Simulation summary

r²SCAN+rVV10 gives CsSrAs [P4/nmm] a cell volume (Z = 2) of 242.9 Å³.